DFT results

formula & space group & theory & remark & ω_max(Γ) [cm-1] \\
\hline
orthorhombic MgScInZn & Pmmm & PET-OMat-S (machine-learned potential) & without LO-TO splitting & 257 \\
orthorhombic NbNiGe & Pnma & r²SCAN & without LO-TO splitting & 304 \\